Computed values

| Compound | Symmetry | System | Functional | Remark | Result |
|---|---|---|---|---|---|
| Ba2CaAl2As4 (barium calcium aluminum arsenide) | C2/m | Cr_Al | r2SCAN+rVV10 with HSE06 band edges | - | zero-phonon line for hole capture in charge state -1 0.47 eV; relaxation energy for hole capture in charge state -1 0.17 eV; mean phonon energy of the q → q + 1 hole-capture transition with q = -1 20 meV; lower bound on the HR factor for hole capture at charge -1 8.4; classical barrier height Eb for nonradiative h⁺ capture at q = -1 0.13 eV; emission peak energy for radiative hole capture in charge state -1 0.30 eV |
| Al2Ti8C3N3 | P-3m1 | - | r2SCAN meta-GGA | - | worst-axis ρ0λ 39.6 ×10⁻¹⁶ Ω m² |
| A-type lanthana | - | V_O–Zr_La center | r2SCAN meta-GGA | - | (2+/3+) thermodynamic transition level above the valence band edge 3.21 eV; (1+/2+) thermodynamic transition level above the valence band edge 3.52 eV |
| Ba5Y8Co4O21 (barium yttrium cobalt oxide) | I4/m | - | r2SCAN+U | - | E_above_hull 0.0 meV/atom; crystallographic density Dx 6.06 g/cc |
| mercury indium selenide (HgIn2Se4) | I-4 | - | r2SCAN+rVV10 and r2SCAN | signs depend on the cell's orientation | piezoelectric stress coefficient e14 0.31 C/m2; piezoelectric stress coefficient e15 -0.06 C/m2; piezoelectric stress coefficient e31 -0.02 C/m2; piezoelectric stress coefficient e36 0.33 C/m2 |
| BaLi2GeSe3S | Cm | - | r2SCAN+rVV10 shifted to the HSE06 gap | - | long-wavelength refractive index 2.28; clamped-ion dielectric permittivity ε(∞) 5.18; refractive index n (λ = 589 nm) 2.39; long-wavelength refractive-index anisotropy 0.046; birefringence Δn at 589 nm 0.061; E_onset (direct absorption, α = 1/μm) 3.54 eV |
| monoclinic HfO2 | P21/c | vacancy of Hf next to a vacancy of O | r2SCAN meta-GGA | the host may rearrange around v_Hf–v_O(0) | (2-/0) thermodynamic transition level above the valence band edge 0.83 eV |
| sodium yttrium oxide (NaYO2) | C2/c | - | GW (G₀W₀@r2SCAN) | - | calculated smallest direct band-gap energy Eg,dir 6.82 eV; QP weight at the VBM 0.77; quasiparticle weight at the conduction band minimum 0.85; calculated band gap including spin-orbit coupling 6.80 eV; calculated minimum vertical band gap in the presence of SOC 6.80 eV |
| TaTi3C2N2 | R-3m | - | r2SCAN meta-GGA | - | 3d orbital population per Ti atom (occupied states) 2.5; occupied Ti 3d band center relative to the Fermi level -3.95 eV; 5d orbital population per Ta atom (occupied states) 3.3; occupied Ta 5d band center relative to the Fermi level -4.49 eV; 2p orbital population per C atom (occupied states) 3.4; occupied C 2p band center relative to the Fermi level -4.38 eV |
| NbRhSi (niobium rhodium silicide) | Pnma | conduction electrons | r2SCAN + SOC | The undoped crystal's own electrons and holes change the coefficient by 10 μV/K or more up to 10²¹ per cm³ at 300 K, up to 10²¹ at 600 K and up to 10²¹ at 900 K, and the second set's often at heavier doping and lower temperature too. Those values, of which some even have their sign reversed, hang on the overlap, and on giving electrons and holes the same relaxation time. HSE06 gives these bands no gap | largest ratio of power factor to scattering time at 300 K 0.093 ×10¹⁰ W/(m K² s); largest ratio of power factor to scattering time at 600 K 0.33 ×10¹⁰ W/(m K² s); largest ratio of power factor to scattering time at 900 K 0.78 ×10¹⁰ W/(m K² s) |
| Hf6In2Al | P-62m | - | r2SCAN meta-GGA | - | interband part of Im ε(ω) at a photon energy of 0.5 eV 42; interband part of Im ε(ω) at a photon energy of 0.75 eV 38; interband part of Im ε(ω) at a photon energy of 1 eV 30; interband part of Im ε(ω) at a photon energy of 1.25 eV 19; interband part of Im ε(ω) at a photon energy of 1.5 eV 18; interband part of Im ε(ω) at a photon energy of 2 eV 17 |
| Ac2Pu2O7 | Fd-3m | - | r2SCAN meta-GGA | - | crystallographic density Dx 9.58 g/cc |
| orthorhombic Sb2Se3(100) on top of tetragonal LaCuOSe(102) | - | - | r2SCAN+rVV10 with HSE06 band edges | - | valence band lineup (Sb2Se3 measured from LaCuOSe) -0.821 eV; conduction band lineup (Sb2Se3 measured from LaCuOSe) -2.10 eV |
| Ti8CN3 | Cmmm | spin-orbit: if heavy | isotropic Eliashberg theory in r2SCAN | - | Tc (iso. Eliashberg, r2SCAN, incl. any SOC correction) 0.0 K |
| Ag3ZrNbS5 (silver zirconium niobium sulfide) | P3m1 | - | r2SCAN+rVV10 | - | formation energy per atom -0.77 eV per atom |
| Li4ThSe4 (lithium thorium selenide) | C2/m | - | r2SCAN meta-GGA | - | E_above_hull 30 meV/atom; cohesive energy (E_coh) 4.08 eV per atom; crystallographic density Dx 4.29 g/cc; DFT+SOC formation energy -1.600 eV per atom |